Formula; Space group; Method; Remark; Pugh's ratio B/G; Longitudinal elastic wave velocity (vl) [km/s]; Transverse sound velocity [km/s]; Average elastic wave velocity vm [km/s]; Debye temperature [K]; Minimum phonon thermal conductivity [W m⁻¹ K⁻¹]
SrTiSb2; R-3m; r²SCAN+rVV10; metallic, and in good metals electrons carry most of the heat; 1.89; 4.19; 2.33; 2.60; 255; 0.53
Al2Mg2SrN4; Cm; r2SCAN meta-GGA; -; 1.53; 8.37; 4.94; 5.47; 706; 1.9
ZrScTe4; P2/m; r²SCAN+rVV10; metallic, and in good metals electrons carry most of the heat; 2.01; 2.91; 1.59; 1.78; 169; 0.35
Zn3ZrHf2; P4/mmm; r2SCAN meta-GGA; metallic, and in good metals electrons carry most of the heat; 2.24; 4.42; 2.34; 2.61; 298; 0.74
V4Bi3LaO16; C222; r2SCAN meta-GGA; -; 3.34; 5.39; 2.49; 2.81; 343; 0.97
SnHgAg2Te2Se2; C2; r²SCAN+rVV10; -; 3.02; 2.84; 1.36; 1.53; 146; 0.32
ZnCd3O4; P-43m; r2SCAN meta-GGA; -; 5.81; 4.73; 1.77; 2.01; 242; 0.75
MnCo; Imma; r2SCAN meta-GGA; metallic, and in good metals electrons carry most of the heat; 1.65; 5.74; 3.32; 3.69; 474; 1.3
TiPt2Zn3; C2/m; r2SCAN meta-GGA; metallic, and in good metals electrons carry most of the heat; 2.76; 4.50; 2.23; 2.50; 305; 0.84
Al3AuY3; C2/m; r2SCAN meta-GGA; metallic, and in good metals electrons carry most of the heat; 1.78; 4.96; 2.81; 3.12; 325; 0.72
LaRh2GeSi; I4mm; r2SCAN meta-GGA; metallic, and in good metals electrons carry most of the heat; 1.66; 5.31; 3.07; 3.41; 386; 0.92
defect chalcopyrite In2CdTe4; I-4; r²SCAN+rVV10; -; 1.93; 2.90; 1.61; 1.79; 163; 0.32
In2Rh4MgSc; P4/mmm; r2SCAN meta-GGA; metallic, and in good metals electrons carry most of the heat; 2.02; 5.35; 2.92; 3.26; 386; 0.98
RhPSe; Pca21; r2SCAN meta-GGA; -; 1.53; 6.37; 3.77; 4.17; 488; 1.2
Ir4CoY2Si3; P-4m2; r2SCAN meta-GGA; metallic, and in good metals electrons carry most of the heat; 2.67; 5.11; 2.56; 2.87; 335; 0.88
Sn2Ni4Y3Si2; Immm; r2SCAN meta-GGA; metallic, and in good metals electrons carry most of the heat; 1.98; 5.30; 2.91; 3.25; 370; 0.91
Ba7Ca2; P-31m; r2SCAN meta-GGA; metallic, and in good metals electrons carry most of the heat; 2.08; 2.23; 1.21; 1.35; 101; 0.16
Ta3Zr2Si4; P21/c; r2SCAN meta-GGA; metallic, and in good metals electrons carry most of the heat; 1.55; 6.13; 3.61; 4.00; 468; 1.1
Ir3MgLa2Si4; P-4m2; r2SCAN meta-GGA; metallic, and in good metals electrons carry most of the heat; 2.57; 4.92; 2.49; 2.79; 315; 0.79
Ba2Nd2Co4O11; P2/m; r²SCAN+U; metallic, and in good metals electrons carry most of the heat; 1.89; 6.02; 3.35; 3.73; 479; 1.3
Ir4Zn3Ga; I4/mmm; r2SCAN meta-GGA; metallic, and in good metals electrons carry most of the heat; 2.25; 4.89; 2.58; 2.89; 360; 0.98
In3Zr2Sc3; Immm; r2SCAN meta-GGA; metallic, and in good metals electrons carry most of the heat; 1.79; 4.76; 2.69; 2.99; 316; 0.71
K2Mg(SeO4)2·6H2O; P21/c; r2SCAN meta-GGA; -; 2.33; 4.09; 2.14; 2.39; 319; 0.94
Na2Mg2(C2O4)3·2H2O; P21/c; r²SCAN+rVV10; -; 2.11; 5.05; 2.72; 3.04; 409; 1.2